DFT results

Formula  Space group  Case  Functional  Remark  Result
Ti2TaZn6  P6/mmm  -  r²SCAN  -  density of states N(E) averaged over approximately EF ± 0.4 eV 0.621 states/eV per atom
BaGeS2  P21/c  holes  HSE06 + spin-orbit coupling  -  largest ratio of power factor to scattering time at room temperature 5.0 ×10¹⁰ W/(m K² s); largest ratio of power factor to scattering time at 600 K 10 ×10¹⁰ W/(m K² s); largest ratio of power factor to scattering time at 900 K 14 ×10¹⁰ W/(m K² s)
Sr3Al3TaSi2O14  P321  at 600 K  r²SCAN  -  lattice thermal conductivity 1.7 W/(m·K); lattice thermal conductivity without isotope scattering 1.7 W/(m·K); phonon thermal conductivity κph in grains of size 100 nm 1.6 W/(m·K); lattice component of thermal diffusivity 0.60 mm²/s; CV/V 2.89 MJ/(m³ K); heat-capacity-weighted anharmonic linewidth-to-frequency ratio in percent 4.5
Cr1 Ge1 Ta1  -  (10-10)-oriented slab, about 12 Å thick (on the ordered crystal's own axes)  GGA-PBEsol  -  work function 4.54 eV
KH2I  Pmmn  -  HSE06+D3  without LO-TO splitting  highest optical phonon frequency at Γ 4342 cm-1
Ni1 O6 Pt1 Sr2  R-3, no. 148  Ba_{Sr}, 1 in 6  HSE06  doubtful: it includes the strain energy of another functional's geometry  energy of substitution -0.35 eV
Re4 Ta1 Ti1  F-43m, no. 216  -  PET-OMAD-S (machine-learned potential)  -  volume per atom 16.0 Å³ per atom
Cu2 O2 S2 Sr2 Zn1  I4/mmm, no. 139  electron carriers  r2SCAN + spin-orbit coupling  -  Seebeck coefficient S at T = 600 K and doping concentration 1e+18 cm⁻³ -398 μV K⁻¹; Seebeck coefficient S at T = 600 K and doping concentration 1e+19 cm⁻³ -209 μV K⁻¹; Seebeck coefficient S at T = 600 K and doping concentration 1e+20 cm⁻³ -70 μV K⁻¹
MnRuPdGa  F-43m  -  r²SCAN  -  per-atom electron population of the occupied Ga(4s) states 1.2; occupied Ga 4s band centre relative to EF -7.27 eV; per-atom electron population of the occupied Ga(4p) states 2.3; occupied Ga 4p band centre relative to EF -3.84 eV
Co1 Fe1 Li1 O3  C2, no. 5  -  PET-OMat-S (machine-learned potential)  -  elastic Debye temperature θD 586.3 K
Fe1 O6 Te1 Zn2  P1, no. 1  -  r2SCAN+U  -  modulus of rigidity (G) 54.3 GPa; tensile modulus 147 GPa; transverse contraction ratio 0.35; density ρ 6.24 g/cm3; bulk modulus −V(∂P/∂V) 164 GPa; universal anisotropy factor AU 0.51
(11-20)-oriented H1 Rb1 S1 surface  R3m, no. 160  7.7 Å film  HSE12s  -  E_vac − E_VBM 5.26 eV